First-principles data

compound; space group; theory; real part of the dielectric function at 633 nm; ε″(633 nm)
YIr6B5; C2/m; r²SCAN; 9.6; 20
Sc3Rh2Si3; Cmcm, #63; r²SCAN; 2.7; 17
TiCoAl; P63/mmc; r²SCAN; 11; 29
HfRu6Al5; Immm, #71; r²SCAN; -0.15; 7.8